Calculated properties

Crystal  Symmetry  Theory  Remark  Result
Mn2Ga  I4/mmm  r2SCAN  -  unit-cell volume 68.37 Å³; number of atoms in the cell 6; volume per atom 11.40 Å³
Y₃AgAl₃Ge₂  P6̄2m, #189  r2SCAN+SOC  -  unit-cell volume 183.3 Å³; number of atoms in the cell 9; volume per atom 20.36 Å³
Cd₃HgSb₄As₄  R3m, #160  r2SCAN  -  unit-cell volume (hexagonal axes, 36 atoms) 922.2 Å³
Rb₂SiF₆  P3̄m1, #164  PBEsol  -  unit-cell volume (Z = 1) 136.0 Å³
Zn₃SbI₃  R3m, #160  r2SCAN+D4  -  unit-cell volume (hexagonal axes, Z = 3) 689.0 Å³
MgY2Se4  Ama2  PBEsol  doubtful  unit-cell volume (28 atoms) 891.6 Å³
Cd₂SeTe  P3m1, #156  MACE-MPA-0 (machine-learned potential)  -  unit-cell volume 134.0 Å³; number of formula units Z 1
VNbO₄  Cmmm, #65  PBEsol  -  unit-cell volume (12 atoms) 129.2 Å³
ZrCdTl₆  P4/mmm, #123  r2SCAN  -  unit-cell volume (Z = 1) 213.1 Å³
InGa₃SbAs₃  Pm, #6  HSE06  -  unit-cell volume (8 atoms) 205.7 Å³
Ta₈Sn  I4/mmm, #139  PBEsol  -  unit-cell volume 324.9 Å³; number of atoms in the cell 18
HfZrTiTe₆  R3, #146  PBE+D3(BJ)  -  unit-cell volume (hexagonal axes, Z = 3) 739.9 Å³; volume per atom 27.40 Å³
CuGaGe₂O₆  R3, #146  r2SCAN  -  unit-cell volume (hexagonal axes, 30 atoms) 293.3 Å³; volume per atom 9.776 Å³
PrFeO₃  Pnma, #62  HSE06  -  unit-cell volume (Z = 4) 240.0 Å³; volume per atom 12.00 Å³
Mg₈Ga₁₆Si₇CAs₃₂  I4̄2m, #121  r2SCANh  -  unit-cell volume (128 atoms) 2897 Å³
Nb₂Ru₃Ag  R3̄m, #166  LDA  -  unit-cell volume (hexagonal axes) 277.6 Å³; number of atoms in the cell 18; volume per atom 15.42 Å³